DFT results

a-Zr-Pt-P (35 at.% Pt and 15 at.% P, balance Zr)
functional: DFT-r2SCAN
remark: a learned potential made the glass
electronic density of states at the Fermi energy: 0.64 per eV per atom
noninteracting Sommerfeld coefficient: 1.8 ×10⁻⁴ k_B/K per atom

melt-quenched amorphous W-N-Pd (39 at.% N and 5 at.% Pd, balance W)
functional: DFT-r2SCAN
remark: a learned potential made the glass
electronic density of states at the Fermi energy: 0.39 per eV per atom
noninteracting Sommerfeld coefficient: 1.12 ×10⁻⁴ k_B/K per atom

a-TaIr
functional: DFT-r2SCAN
remark: a learned potential made the glass; some cells are partly ordered
electronic density of states at the Fermi energy: 0.61 per eV per atom
noninteracting Sommerfeld coefficient: 1.7 ×10⁻⁴ k_B/K per atom

SmRe$_{2}$ (P6$_{3}$/mmc, hexagonal)
functional: DFT-r2SCAN
remark: 4f levels left out
DOS at E$_{F}$: 0.78 per eV per atom
band-structure Sommerfeld coefficient γ$_{band}$: 5.49 mJ/(mol K²)
ρ: 15.19 g/cm3
electronic density of states N(E$_{F}$) with SO coupling: 0.81 per eV per atom

Sm3Co3Ga (Cmcm)
functional: DFT-r2SCAN
DOS at E$_{F}$: 0.67 per eV per atom
band-structure Sommerfeld coefficient γ$_{band}$: 10.99 mJ/(mol K²)
ρ: 8.24 g/cm3
μ$_{net}$ without 4f moments: 0.00 μB per formula unit

a-Ti-La-Nb (27 at.% La and 18 at.% Nb, balance Ti)
functional: DFT-r2SCAN
remark: a learned potential made the glass; the alloy has partly unmixed
electronic density of states at the Fermi energy: 1.2 per eV per atom
noninteracting Sommerfeld coefficient: 3.5 ×10⁻⁴ k_B/K per atom

amorphous Ni44P25Pt16Au15
functional: DFT-r2SCAN
remark: a learned potential made the glass
electronic density of states at the Fermi energy: 0.43 per eV per atom
noninteracting Sommerfeld coefficient: 1.2 ×10⁻⁴ k_B/K per atom

Er$_{3}$Ru$_{2}$Ge$_{3}$ (Cmcm, orthorhombic)
functional: DFT-r2SCAN
DOS at E$_{F}$: 0.36 per eV per atom
band-structure Sommerfeld coefficient γ$_{band}$: 6.80 mJ/(mol K²)
ρ: 9.83 g/cm3

amorphous W79N21
functional: DFT-r2SCAN
remark: a learned potential made the glass; some cells are partly ordered
electronic density of states at the Fermi energy: 0.52 per eV per atom
noninteracting Sommerfeld coefficient: 1.4 ×10⁻⁴ k_B/K per atom

amorphous Mo61Cu23Al16
functional: DFT-r2SCAN
remark: a learned potential made the glass; some cells are partly ordered
electronic density of states at the Fermi energy: 0.63 per eV per atom
noninteracting Sommerfeld coefficient: 1.8 ×10⁻⁴ k_B/K per atom

Cs$_{2}$Cu$_{3}$CoF$_{12}$ (C2/m, monoclinic)
functional: r²SCAN+U
DOS at E$_{F}$: 0.05 per eV per atom
band-structure Sommerfeld coefficient γ$_{band}$: 2.3 mJ/(mol K²)
ρ: 4.57 g/cm3

a-Ni-Ir-P (18 at.% Ir and 18 at.% P, balance Ni)
functional: DFT-r2SCAN
remark: a learned potential made the glass
electronic density of states at the Fermi energy: 0.94 per eV per atom
noninteracting Sommerfeld coefficient: 2.6 ×10⁻⁴ k_B/K per atom

a-Mg-Ca-Zr (36 at.% Ca and 19 at.% Zr, balance Mg)
functional: DFT-r2SCAN
remark: a learned potential made the glass; the alloy has partly unmixed
electronic density of states at the Fermi energy: 0.83 per eV per atom
noninteracting Sommerfeld coefficient: 2.4 ×10⁻⁴ k_B/K per atom

CuCoAlO4 (P4122)
functional: r²SCAN+U
DOS at E$_{F}$: 0.08 per eV per atom
band-structure Sommerfeld coefficient γ$_{band}$: 1.26 mJ/(mol K²)
ρ: 5.43 g/cm3

a-Zr-Ni-P-Ta (9 at.% Ni, 8 at.% P and 6 at.% Ta, balance Zr)
functional: DFT-r2SCAN
remark: a learned potential made the glass
electronic density of states at the Fermi energy: 0.99 per eV per atom
noninteracting Sommerfeld coefficient: 2.8 ×10⁻⁴ k_B/K per atom

molybdenum oxydichloride (MoOCl2) (Cm, monoclinic)
functional: r²SCAN+U+rVV10
DOS at E$_{F}$: 0.11 per eV per atom
band-structure Sommerfeld coefficient γ$_{band}$: 1.00 mJ/(mol K²)
ρ: 3.82 g/cm3
observed: MoOCl2 (monoclinic, C2/m): density 3.9 g/cm³